the study of a defect (r²SCAN+rVV10, against HSE06's band edges) predicts that Hᵢ in GaSbSi₃ (Cc) has a defect's formation energy in mid-gap, under the growth that favours it of 1.61 eV.
the study of a defect (r²SCAN+rVV10, against HSE06's band edges) predicts that Hᵢ in BC₂PSi₂ (Cmc2₁) has a defect's formation energy in mid-gap, under the growth that favours it of 2.40 eV.
the study of a defect (r²SCAN, against HSE06's band edges) predicts that Tl_Pb in lead scandium niobate (R3) has a defect's formation energy in mid-gap, under the growth that favours it of -0.23 eV.
the study of a defect (r²SCAN+rVV10, against HSE06's band edges) gives Na_Cd in Cd₇ZnTe₈ (cadmium zinc telluride) (F-43m) a defect's formation energy in mid-gap, under the growth that favours it of 0.56 eV and a defect's formation energy in mid-gap on its cheapest site, under the growth that favours it of 0.56 eV.
the study of a defect (r²SCAN, against HSE06's band edges) gives Pd_Pt in pyrite platinum pernitride a defect's formation energy in mid-gap, under the growth that favours it of 0.54 eV.
the study of a defect (r²SCAN, against HSE06's band edges, with one trapped carrier's self-interaction removed) predicts that Na_Be in LiBe₂InTe₄ (lithium beryllium indium telluride) (Pc) has a defect's formation energy in mid-gap, under the growth that favours it of 0.85 eV.
the study of a defect (r²SCAN, against HSE06's band edges) gives Sᵢ in Hf₇O₁₆Si (P1) a defect's formation energy in mid-gap, under the growth that favours it of 3.56 eV and an interstitial's formation energy in mid-gap, from its element of 3.56 eV.
the study of a defect (r²SCAN+rVV10, against HSE06's band edges) predicts that interstitial H in ZnBe3Te4 (I-42m) has a defect's formation energy in mid-gap, under the growth that favours it of 1.73 eV.
the study of a defect (r²SCAN, against HSE06's band edges) gives Zr_Mo in Ba₃Mo₂O₉ (barium molybdenum oxide) (R-3c) a defect's formation energy in mid-gap, under the growth that favours it of 2.23 eV.
the study of a defect (r²SCAN, against HSE06's band edges) predicts that Naᵢ in spinel zinc silicate has a defect's formation energy in mid-gap, under the growth that favours it of 4.48 eV and a mid-gap cost of interstitial Na from its element of 2.76 eV.
the study of a defect (r²SCAN, against HSE06's band edges) gives Hᵢ in Ge₃Ir₂Te₃ (R-3) a defect's formation energy in mid-gap, under the growth that favours it of 1.20 eV.
the study of a defect (r²SCAN+rVV10, against HSE06's band edges, with one trapped carrier's self-interaction removed) gives As_Si in dehydroxylated pyrophyllite (Al₂O₁₁Si₄) a defect's formation energy in mid-gap, under the growth that favours it of 1.54 eV.
the study of a defect (r²SCAN+rVV10, against HSE06's band edges) gives Oᵢ in alpha-mercury sulfide a defect's formation energy in mid-gap, under the growth that favours it of 1.04 eV and an interstitial's formation energy in mid-gap, from its element of -0.62 eV.
the study of a defect (r²SCAN+rVV10, against HSE06's band edges, with one trapped carrier's self-interaction removed) gives Hᵢ in AlInSe₆Si₂ (P4/mbm) a defect's formation energy in mid-gap, under the growth that favours it of 1.38 eV.